The Mössbauer hyperfine parameters of 189Os in OsCuCl6 (C2/m) was studied in r2SCAN+rVV10, where its δ(Os) relative to the ¹⁸⁹Ir source equals 0.99 mm/s.
The 189Os Mössbauer spectrum of Li4TiOsO6 (C2) was studied in DFT (r2SCAN), where its δ(Os) relative to the ¹⁸⁹Ir source equals 0.55 mm/s.
The Mössbauer hyperfine parameters of 189Os in OsSr3NaO6 (R-3c) was studied in DFT (r2SCAN), where its δ(Os) relative to the ¹⁸⁹Ir source equals -0.19 mm/s.
Within r2SCAN+rVV10, the Mössbauer hyperfine parameters of 189Os in OsY6Br10 (P-1) is found to have a δ(Os) relative to the ¹⁸⁹Ir source of -3.00 mm/s.
Within DFT (r2SCAN), the Mössbauer hyperfine parameters of 189Os in OsAlSrO6 (P312) is found to have a δ(Os) relative to the ¹⁸⁹Ir source of -1.90 mm/s.
The Mössbauer hyperfine parameters of 189Os in Os4Y5Ge10 (P4/mbm) was studied in DFT (r2SCAN), where its δ(Os) relative to the ¹⁸⁹Ir source equals 0.22 mm/s.